r²SCAN+rVV10 gives ZrSbSe₄ [No. 12] an elastic constant C44 of 35.7 GPa, an elastic constant C55 of 10.9 GPa, an elastic constant C66 of 6.0 GPa, an elastic constant C15 of 0.0 GPa, an elastic constant C25 of -0.2 GPa and an elastic constant C35 of -15.0 GPa.
r²SCAN gives L10 CoPt an elastic constant C11 of 466 GPa, an elastic constant C12 of 89.5 GPa, an elastic constant C13 of 163 GPa, an elastic constant C33 of 320 GPa, an elastic constant C44 of 120 GPa and an elastic constant C66 of 38.6 GPa.
r²SCAN predicts that Sc₄Cu₃Zn [No. 47] has an elastic constant C44 of 31.6 GPa, an elastic constant C55 of 57.3 GPa and an elastic constant C66 of 59.5 GPa.
r²SCAN predicts that RbGaH₂AsO₄F₃ [No. 15] has an elastic constant C44 of 11.7 GPa, an elastic constant C55 of 24.0 GPa, an elastic constant C66 of 11.2 GPa, an elastic constant C15 of -4.5 GPa, an elastic constant C25 of 5.4 GPa and an elastic constant C35 of -14.0 GPa.
r²SCAN gives LiBa₄W₂N₇ [No. 13] an elastic constant C11 of 122 GPa, an elastic constant C12 of 65.7 GPa, an elastic constant C13 of 51.6 GPa, an elastic constant C22 of 99.4 GPa, an elastic constant C23 of 36.4 GPa and an elastic constant C33 of 90.0 GPa.
r²SCAN gives CuGa₂ [No. 140] an elastic constant C11 of 162 GPa, an elastic constant C12 of 71.8 GPa, an elastic constant C13 of 65.5 GPa, an elastic constant C33 of 160 GPa, an elastic constant C44 of 22.2 GPa and an elastic constant C66 of 37.9 GPa.
r²SCAN predicts that ZrAg₉ [No. 12] has an elastic constant C44 of 48.0 GPa, an elastic constant C55 of 29.0 GPa, an elastic constant C66 of 55.4 GPa, an elastic constant C15 of -11.0 GPa, an elastic constant C25 of 2.4 GPa and an elastic constant C35 of 13.0 GPa.
r²SCAN+rVV10 gives C₁₄H₁₁GdN₂O₁₁ [No. 2] an elastic constant C45 of 0.6 GPa, an elastic constant C46 of -6.7 GPa and an elastic constant C56 of 0.1 GPa.